r2SCAN gives the calcium aluminum antimonide Ca₃AlSb₃ [Pnma] a magnetic moment of 0.00 μB per formula unit.
PBE+U gives the iron ruthenium vanadium oxide FeRuVO₆ [P4₂nm] (remark: another spin order may be lower) a magnetic moment of 3.1 μB/formula unit.
r2SCAN gives CrSiO₃ [Pmma] (remark: not the ground state) a net magnetic moment of 4.0 μB per formula unit.
r²SCAN+rVV10 predicts that Cs₁₈O₄Te₃ [P2₁/m] (remark: the magnetic order is undecided) has a magnetic moment of 1.96 μB/formula unit.
r²SCAN+D3(BJ) gives the tungsten tantalum rhenium sulfide W₂TaReS₈ [P6̄m2] (remark: another spin order may be lower) a net magnetic moment of 0.65 μB per formula unit.
PBEsol predicts that B2 AuMn has a net magnetic moment of 0.00 μB/formula unit.
r2SCAN predicts that the indium osmium oxide InOsO₄ [P2₁2₁2] has a magnetic moment of 0.00 μB per formula unit.
PBE predicts that Mo5B3 [I4/mcm] has a magnetic moment of 0.00 μB/formula unit.
r²SCAN+rVV10 predicts that ZrAuIn intermetallic [P6̄2m] has a magnetic moment per formula unit of 0.00 μB.
r2SCAN predicts that MoAu4 [C2/m] has a net moment per formula unit of 0.00 μB.
SCAN+rVV10 predicts that NiCu intermetallic [Pm3̄m] has a total magnetic moment of 0.23 μB per formula unit.
r2SCAN gives Pr₂NiZn intermetallic [Amm2] (remark: 4f moments left out) a net moment of 0.00 μB per formula unit.
PBEsol predicts that MnSn4 [Fmmm] has a magnetic moment of 0.00 μB per formula unit.
r2SCAN gives the tantalum nickel phosphide Ta₅Ni₄P₄ [I4/m] a total magnetic moment per formula unit of 0.00 μB.
r²SCAN+rVV10 gives PtGeS [Pca2₁] a net magnetic moment per formula unit of 0.00 μB.
r2SCAN predicts that the cesium potassium manganese oxide CsK₂Mn₂O₄ [Fddd] (remark: another spin order may be lower) has a magnetic moment per formula unit of 9.0 μB.
r²SCAN+D4 predicts that MoVS₂Br₂ [Imm2] has a net moment of 1.00 μB/formula unit.
HSE06 gives Sc6MnGeN [F-43m] (remark: another spin order may be lower) a total spin moment of 2.09 μB/formula unit.
r²SCAN+rVV10 predicts that the yttrium nickel iodide Y₆NiI₁₀ [P1̄] has a total magnetic moment of 0.00 μB/formula unit.
PBEsol predicts that FeCaAs₂O₆ [R3] (remark: another spin order may be lower) has a magnetic moment of 4.0 μB per formula unit.
PBE predicts that the thallium strontium iodide TlSrI₃ [R3c] has a net magnetic moment of 0.00 μB/formula unit.
PBE gives the rhenium phosphide Re₂P [Pnma] a net magnetic moment of 0.00 μB/formula unit.
r²SCAN+rVV10 gives TaCs₉As₈I₆ [P4] a magnetic moment of 0.00 μB per formula unit.
HSE06+D3(BJ) gives CrSeSO₈ [Cm] (remark: another spin order may be lower) a magnetic moment of 2.00 μB per formula unit.